compound; space group; functional; result
KLaTi2O6; Amm2; PBE; unit cell volume (20 atoms) 246.0 Å³
Bi3S3Se2; I4/mmm; rev-vdW-DF2; "unit cell volume (32 atoms) 808.5 Å³; volume per atom 25.27 Å³"
PtO2 (platinum dioxide); No. 205; PET-OMAD-S (machine-learned potential); "unit cell volume 118.1 Å³; number of atoms in the cell 12"
VPb3N3; No. 63; PBEsol; "unit cell volume (Z = 4) 515.5 Å³; volume per atom 18.41 Å³"
Pt5W2Ta3; No. 123; WC; "unit cell volume 156.2 Å³; number of formula units Z 1; volume per atom 15.62 Å³"
RhTa; No. 166; r2SCAN; unit cell volume (hexagonal axes, 6 atoms) 95.07 Å³
BeZnTe2; No. 31; r2SCAN+rVV10; unit cell volume (8 atoms) 201.0 Å³
Al3N2As; No. 156; PET-OMAD-S (machine-learned potential); "unit cell volume 82.58 Å³; number of atoms in the cell 6"